Calculated properties

According to PET-OMat-S (machine-learned potential), the Hf-Ni-Al compound HfNi2Al5 in No. 139 has a cell volume V of 232.9 Å³ and a number of formula units Z of 2.

According to LDA, the titanium carbide Ti6C in No. 162 has a cell volume V of 104.5 Å³, a number of formula units Z of 1 and a volume per atom of 14.93 Å³.

According to PBE, macedonite (lead(II) titanate) (remark: doubtful: it relaxed to a cell whose proportions differ from the given one's by over 8%) has a cell volume V of 70.28 Å³ and a number of formula units Z of 1.

At the r²SCAN+rVV10 level, Ag2HgSI2 in No. 36 shows a cell volume V of 735.6 Å³ and a number of atoms in the cell of 24.

At the HSE12s level, the La-Cu compound La3Cu2 in No. 69 shows a cell volume V of 567.3 Å³, a number of formula units Z of 4 and a volume per atom of 28.36 Å³.

At the r2SCAN level, the potassium rhenium fluoride KReF6 in No. 166 shows a cell volume V (hexagonal axes) of 360.2 Å³ and a number of atoms in the cell of 24.

According to r²SCAN+D3(BJ), Ga4Se3S in No. 8 has a cell volume V of 380.5 Å³, a number of formula units Z of 2 and a volume per atom of 23.78 Å³.

According to r2SCAN, Rb3WO3F3 in R3 has a cell volume V (hexagonal axes, 30 atoms) of 571.2 Å³.